Simulation summary

crystal	theory	remark	Ec − EF at the interface [eV]	EF − Ev at the interface [eV]
P4/mbm V3B2(100)/Pn-3m SiC2N4(100)	r2SCAN+rVV10 with HSE06 band edges	this method failed a lab check: a barrier's change between two metals on one substrate	3.10	2.46